First-principles data

With r²SCAN+rVV10, we obtain for Cs₃Eu₂Cl₉ in P3̄m1 a net moment of 0.86 μB per atom.
Calculations on W2MnRu in Fm-3m with hybrid DFT (HSE06) yield a net moment of 0.46 μB per atom.
With DFT (r2SCAN), we obtain for Sc₅Fe in C2/m a net moment of 0.00 μB per atom.
Calculations on Cu2Co3O5 in R3m with r²SCAN+U yield a net moment of 0.00 μB per atom.